Calculated properties

compound & symmetry & case & theory & remark & result \\
\hline
In2SnO5 & Cmcm, no. 63 & indium-site zirconium & DFT-HSE06 & - & E(+/0) - E_VBM 2.89 eV; E_CBM - E(+/0) 0.03 eV \\
ZrS2 & P63mc & V on Zr's site & DFT-HSE06 & - & E(0/-) - E_VBM 0.54 eV; E_CBM - E(0/-) 1.24 eV \\
BaGa2Ge2O8 & P21/c & O vacancy, site 4e at 0.01 0.08 0.3 & DD-RSH-CAM & further charges may be stable & E(2+/0) - E_VBM 4.05 eV; E_CBM - E(2+/0) 3.76 eV \\
InAl3N4 & Cm & interstitial H & DFT-HSE06 & - & E(+/-) - E_VBM 2.64 eV; E_CBM - E(+/-) 0.86 eV \\
delafossite CuRhO2 & R-3m, no. 166 & copper-site magnesium & r2SCAN with HSE06 band edges & further charges may be stable & E(+/0) - E_VBM 2.19 eV; E_CBM - E(+/0) 0.06 eV \\
Sc11Nb3O24 & P1, no. 1 & niobium-site titanium, site 1a at 0.1 0.58 0.29 & r2SCAN with HSE06 band edges & further charges may be stable & E(2+/+) - E_VBM 0.82 eV; E_CBM - E(2+/+) 3.98 eV; E(+/-) - E_VBM 0.89 eV; E_CBM - E(+/-) 3.91 eV \\
BaSn(PO4)2 & C2/m & Al on Sn's site & r2SCAN with HSE06 band edges & further charges may be stable & E(0/-) - E_VBM 1.78 eV; E_CBM - E(0/-) 4.16 eV \\
InGaAlSb3 & Imm2, no. 44 & indium vacancy & r2SCAN+rVV10 with HSE06 band edges & further charges may be stable & E(+/-) - E_VBM 0.18 eV; E_CBM - E(+/-) 0.77 eV; E(-/2-) - E_VBM 0.33 eV; E_CBM - E(-/2-) 0.62 eV; E(2-/3-) - E_VBM 0.58 eV; E_CBM - E(2-/3-) 0.37 eV \\
tetragonal AIS & - & sulfur-site fluorine & DFT-HSE06 & - & E(+/0) - E_VBM 1.51 eV; E_CBM - E(+/0) 0.02 eV \\
Cu2CdSiSe2S2 & C2, no. 5 & cadmium-site lithium & r2SCAN with HSE06 band edges & - & E(0/-) - E_VBM 0.10 eV; E_CBM - E(0/-) 1.77 eV \\
orthorhombic calcium zirconium oxide & - & oxygen vacancy, site 4c at 0.46 0.25 0.61 & DFT-HSE06 & further charges may be stable & E(2+/+) - E_VBM 3.72 eV; E_CBM - E(2+/+) 1.94 eV; E(+/0) - E_VBM 4.60 eV; E_CBM - E(+/0) 1.06 eV \\
wurtzite GaN & P63mc & F on N's site next to In on Ga's site & DFT-r2SCAN & - & E(2+/0) - E_VBM 1.77 eV \\
BiVO4 & Pbcn & interstitial V & r2SCAN with HSE06 band edges & further charges may be stable & E(5+/4+) - E_VBM 1.56 eV; E_CBM - E(5+/4+) 2.17 eV; E(4+/3+) - E_VBM 2.05 eV; E_CBM - E(4+/3+) 1.69 eV; E(3+/2+) - E_VBM 2.57 eV; E_CBM - E(3+/2+) 1.16 eV \\
monoclinic hafnium dioxide & - & hafnium-site zirconium & DFT-r2SCAN & - & E(0/-) - E_VBM 4.71 eV \\
Ba5SrO6 & C2/m & Ni on Sr's site & r2SCAN with HSE06 band edges & - & E(-/2-) - E_VBM 3.15 eV; E_CBM - E(-/2-) 0.33 eV \\
β-ZnP2 & P21/c & Ge on P's site, site 4e at 0.08 0.74 0.89 & DD-RSH-CAM & - & E(+/0) - E_VBM 0.41 eV; E_CBM - E(+/0) 1.05 eV; E(0/-) - E_VBM 1.01 eV; E_CBM - E(0/-) 0.45 eV \\
Zn2TeSe & P3m1 & Se vacancy & DD-RSH-CAM & - & E(2+/0) - E_VBM 0.77 eV; E_CBM - E(2+/0) 1.19 eV \\
amorphous ZrO2 & - & Sn on Zr's site, mean over sites & DFT-r2SCAN & the same calculation in HSE06 failed its lab check; a learned potential made the glass & E(+/0) - E_VBM 0.19 eV; E(0/-) - E_VBM 3.56 eV; E(-/2-) - E_VBM 2.45 eV; E(0/2-) - E_VBM 3.00 eV \\
rhombohedral dysprosium oxyfluoride & - & dysprosium-site magnesium & r2SCAN with HSE06 band edges & further charges may be stable; 4f levels left out & E(0/-) - E_VBM 1.62 eV; E_CBM - E(0/-) 5.04 eV \\
amorphous Nb28.57O71.43 & - & oxygen-site sulfur, mean over sites & DFT-HSE06 & this method failed its lab check; a learned potential made the glass & E(2+/+) - E_VBM 3.35 eV; E_CBM - E(2+/+) 0.96 eV; E(+/0) - E_VBM 1.97 eV; E_CBM - E(+/0) 2.34 eV; E(0/-) - E_VBM 4.05 eV; E_CBM - E(0/-) 0.26 eV \\
LaGaTe2 & P21/m, no. 11 & tellurium vacancy, site 2e at 0.72 0.25 0.93 & DD-RSH-CAM & - & E(2+/+) - E_VBM 0.66 eV; E_CBM - E(2+/+) 0.71 eV; E(+/0) - E_VBM 0.66 eV; E_CBM - E(+/0) 0.71 eV; E(0/2-) - E_VBM 1.07 eV; E_CBM - E(0/2-) 0.30 eV \\
hafnium titanate & P-1, no. 2 & oxygen vacancy, site 2i at 0.29 0.04 0.38 & DFT-HSE06 & further charges may be stable & E(2+/+) - E_VBM 3.50 eV; E_CBM - E(2+/+) 1.45 eV; E(+/0) - E_VBM 3.80 eV; E_CBM - E(+/0) 1.15 eV \\
C12H16CaK2N12O16 & C2/m, no. 12 & oxygen-site fluorine, site 4i at 0.11 0 0.33 & r2SCAN+rVV10 with HSE06 band edges & - & E(+/-) - E_VBM 4.10 eV; E_CBM - E(+/-) 2.10 eV \\
octalithium plumbate & R-3, no. 148 & lead-site aluminum & DFT-HSE06 & - & E(0/-) - E_VBM 0.93 eV; E_CBM - E(0/-) 3.16 eV \\
Ba3Si4P6 & P21/m, no. 11 & phosphorus-site carbon, site 4f at 0.29 0.0 0.18 & DFT-HSE06 & - & E(+/-) - E_VBM 0.60 eV; E_CBM - E(+/-) 0.48 eV \\
Y3CuSiS7 & P63, no. 173 & copper-on-yttrium antisite & r2SCAN with HSE06 band edges & - & E(-/2-) - E_VBM 1.37 eV; E_CBM - E(-/2-) 1.38 eV \\
HZO & P21, no. 4 & oxygen-site fluorine, site 2a at 0.43 0.14 0.37 & DFT-HSE06 & - & E(+/0) - E_VBM 5.23 eV; E_CBM - E(+/0) 0.50 eV; E(0/-) - E_VBM 5.40 eV; E_CBM - E(0/-) 0.34 eV \\
α-Al2O3 & R-3c & C on Al's site next to Ge on Al's site & PBE0 & C_Al–Ge_Al(-2) has rearranged away from the named sites; the host may rearrange around C_Al–Ge_Al(-2); C_Al–Ge_Al(-3) has rearranged away from the named sites; the host may rearrange around C_Al–Ge_Al(-3) & E(2-/3-) - E_VBM 6.45 eV \\
InGa7N8 & Cm, no. 8 & nitrogen-on-gallium antisite, site 4b at 0.34 0.25 0.17 & DFT-HSE06 & further charges may be stable & E(2+/+) - E_VBM 0.91 eV; E_CBM - E(2+/+) 1.78 eV; E(+/0) - E_VBM 1.41 eV; E_CBM - E(+/0) 1.28 eV; E(0/-) - E_VBM 1.97 eV; E_CBM - E(0/-) 0.72 eV \\
SrCuSbOSe2 & P21/m, no. 11 & selenium vacancy, site 2e at 0.12 0.25 0.86 & DFT-HSE06 & further charges may be stable & E(2+/0) - E_VBM 0.91 eV; E_CBM - E(2+/0) 0.95 eV \\
MgGa2SiN4 & I-42m & N vacancy & DFT-HSE06 & - & E(3+/2+) - E_VBM 0.64 eV; E_CBM - E(3+/2+) 3.55 eV; E(2+/+) - E_VBM 0.74 eV; E_CBM - E(2+/+) 3.46 eV; E(+/0) - E_VBM 3.33 eV; E_CBM - E(+/0) 0.86 eV \\
ZrSnS3 & Pnma, no. 62 & hydrogen in an interstitial position & DFT-HSE06 & - & E(+/-) - E_VBM 1.29 eV; E_CBM - E(+/-) 0.23 eV \\